Calculated properties

| Crystal | Theory | Remark | Result |
|---|---|---|---|
| orthorhombic BeSiN<sub>2</sub> (100)/zircon-type ZrSiO<sub>4</sub> (110) | r2SCAN+rVV10 | - | separation work 0.86 J/m2; shortest nearest-neighbor distance across the interface 1.78 Å; interface dipole potential 1.83 eV |
| C2/c LaNbO4(110) on Cmcm BaZnOS(010) | r2SCAN+rVV10 | - | separation work 0.70 J/m2; shortest nearest-neighbor distance across the interface 2.78 Å; interface dipole potential -0.95 eV |
| AlB2-type YSi<sub>2</sub> (11-20)/cubic HfO<sub>2</sub> (111) | r2SCAN+rVV10 | this method failed a lab check: work of separation | separation work 0.83 J/m2 |
| P63/mmc Mg(10-10) on I-42d CuBS2(101) | r2SCAN+rVV10 | this method failed a lab check: work of separation | separation work 1.34 J/m2 |
| α-Mg<sub>3</sub>Sb<sub>2</sub> (0001)/orthorhombic Sb<sub>2</sub>S<sub>3</sub> (100) | r2SCAN+rVV10 | - | separation work 0.582 J/m2; shortest nearest-neighbor distance across the interface 2.46 Å; interface dipole potential -1.15 eV |
| RuAl(110) on YF3(111) (β-YF3 structure) | r2SCAN+rVV10 | this method failed a lab check: a work of adhesion's change between two substrates | ideal work of separation (W<sub>sep</sub>) 0.700 J/m2; work of adhesion (limited to the metal's work of cohesion) 0.703 J/m2; contact angle (CA) 138 ° |
| interface between Al<sub>3</sub>Sc (111) and ZrC (001) | r2SCAN+rVV10 | - | ideal work of separation (W<sub>sep</sub>) 2.09 J/m2; work of adhesion (limited to the metal's work of cohesion) 2.09 J/m2; contact angle (CA) 67.0 °; equilibrium interfacial distance d<sub>0</sub> 2.44 Å |
| orthorhombic Cs<sub>2</sub>Se<sub>3</sub> (110)/cubic InP (111)B, fit 2 | r2SCAN+rVV10 | - | separation work 0.863 J/m2; shortest nearest-neighbor distance across the interface 2.29 Å; interface dipole potential -0.995 eV |